Simulation summary

We ran r2SCAN on Sr₂Cu₃InGa₄ in #115 and found that its average Sr Bader charge is 1.36 e, its average Cu Bader charge is -0.50 e, its average In Bader charge is -0.10 e and its average Ga Bader charge is -0.28 e. We ran r²SCAN+rVV10 on K3YAc2S6 in C2/m and found that its average K Bader charge is 0.81 e, its average Y Bader charge is 2.05 e, its average Ac Bader charge is 2.06 e and its average S Bader charge is -1.43 e. We ran r2SCAN on PrMgSn in #139 and found that its average Pr Bader charge is 1.30 e, its average Mg Bader charge is 1.05 e and its average Sn Bader charge is -2.35 e. When VCoNi₂ in #123 is calculated with r2SCAN, the average V Bader charge is 1.13 e, the average Co Bader charge is -0.30 e and the average Ni Bader charge is -0.41 e. When Mn₃Fe₉Co in #1 is calculated with r2SCAN, the average Mn Bader charge is 0.15 e, the average Fe Bader charge is -0.03 e and the average Co Bader charge is -0.18 e. When La₅Ni₂Ag in #140 is calculated with r2SCAN, the average La Bader charge is 0.91 e, the average Ni Bader charge is -1.47 e and the average Ag Bader charge is -1.62 e. We ran r2SCAN on beta-LiSn in #141 and found that its average Li Bader charge is 0.87 e and its average Sn Bader charge is -0.87 e. We ran r2SCAN on Zr₉Re₄B in #194 and found that its average Zr Bader charge is 0.99 e, its average Re Bader charge is -1.65 e and its average B Bader charge is -2.29 e. When La₃IrPt in #12 is calculated with r2SCAN, the average La Bader charge is 1.27 e, the average Ir Bader charge is -1.98 e and the average Pt Bader charge is -1.84 e. We ran r2SCAN on Ac₂Au₃Al₄Ge in #115 and found that its average Ac Bader charge is 1.71 e, its average Au Bader charge is -2.60 e, its average Al Bader charge is 1.45 e and its average Ge Bader charge is -1.39 e. We ran r2SCAN on CuAu in Pmma and found that its average Cu Bader charge is 0.36 e and its average Au Bader charge is -0.36 e. We ran r2SCAN on Rb₂KNaH₄ in #63 and found that its average Rb Bader charge is 0.77 e, its average K Bader charge is 0.83 e, its average Na Bader charge is 0.81 e and its average H Bader charge is -0.79 e. We ran r2SCAN on Sr₃CdPdO₆ in #167 and found that its average Sr Bader charge is 1.60 e, its average Cd Bader charge is 1.19 e, its average Pd Bader charge is 1.37 e and its average O Bader charge is -1.22 e. When FeRh6Pd in P4/mmm is calculated with r2SCAN, the average Fe Bader charge is 0.80 e, the average Rh Bader charge is -0.12 e and the average Pd Bader charge is -0.06 e. We ran r2SCAN on Y₂Pt₃AgSn₄ in #115 and found that its average Y Bader charge is 1.78 e, its average Pt Bader charge is -1.52 e, its average Ag Bader charge is -0.39 e and its average Sn Bader charge is 0.35 e. When LaY3Al8 in R3m is calculated with r2SCAN, the average La Bader charge is 1.02 e, the average Y Bader charge is 1.40 e and the average Al Bader charge is -0.65 e. We ran r2SCAN on Cu₂MgAlSe₄ in #121 and found that its average Cu Bader charge is 0.49 e, its average Mg Bader charge is 1.64 e, its average Al Bader charge is 2.21 e and its average Se Bader charge is -1.21 e. We ran r2SCAN on NbSb2 in C2/m and found that its average Nb Bader charge is 0.94 e and its average Sb Bader charge is -0.47 e. When WCr₂Al in #44 is calculated with r2SCAN, the average W Bader charge is -1.17 e, the average Cr Bader charge is 0.05 e and the average Al Bader charge is 1.07 e. When LaCu₉Al₂ in #141 is calculated with r2SCAN, the average La Bader charge is 1.57 e, the average Cu Bader charge is -0.51 e and the average Al Bader charge is 1.53 e. When HfTiSbP in P-3m1 is calculated with r2SCAN, the average Hf Bader charge is 1.61 e, the average Ti Bader charge is 1.41 e, the average Sb Bader charge is -1.17 e and the average P Bader charge is -1.85 e. When Sr₂Nb₅O₉ in #123 is calculated with r2SCAN, the average Sr Bader charge is 1.66 e, the average Nb Bader charge is 1.75 e and the average O Bader charge is -1.34 e. We ran r²SCAN+U on ZnIn₂CrF₆ in #139 and found that its average Zn Bader charge is 1.52 e, its average In Bader charge is 0.94 e, its average Cr Bader charge is 1.59 e and its average F Bader charge is -0.83 e. When Ru2OF5 in P3121 is calculated with r2SCAN, the average Ru Bader charge is 1.93 e, the average O Bader charge is -0.72 e and the average F Bader charge is -0.63 e. When YCu₂O₄ in #15 is calculated with r2SCAN, the average Y Bader charge is 2.27 e, the average Cu Bader charge is 1.18 e and the average O Bader charge is -1.16 e. We ran r2SCAN on Ca₂Ag₃GaSn₄ in #115 and found that its average Ca Bader charge is 1.44 e, its average Ag Bader charge is -0.58 e, its average Ga Bader charge is -0.02 e and its average Sn Bader charge is -0.28 e. We ran r2SCAN on AgAu5Ge in P4/mmm and found that its average Ag Bader charge is 0.31 e, its average Au Bader charge is -0.18 e and its average Ge Bader charge is 0.61 e. We ran r²SCAN+rVV10 on CsLiTiCl₆ in #149 and found that its average Cs Bader charge is 0.90 e, its average Li Bader charge is 0.91 e, its average Ti Bader charge is 2.13 e and its average Cl Bader charge is -0.66 e. We ran r2SCAN on NiPdGe in #129 and found that its average Ni Bader charge is -0.07 e, its average Pd Bader charge is -0.19 e and its average Ge Bader charge is 0.26 e. We ran r²SCAN+U+rVV10 on Cs₂TlCuBr₅ in #36 and found that its average Cs Bader charge is 0.84 e, its average Tl Bader charge is 0.84 e, its average Cu Bader charge is 0.56 e and its average Br Bader charge is -0.61 e. We ran r2SCAN on InRh2Te3 in P-3m1 and found that its average In Bader charge is 0.70 e, its average Rh Bader charge is -0.33 e and its average Te Bader charge is -0.01 e. We ran r2SCAN on BaNiSn in #62 and found that its average Ba Bader charge is 1.23 e, its average Ni Bader charge is -0.55 e and its average Sn Bader charge is -0.68 e.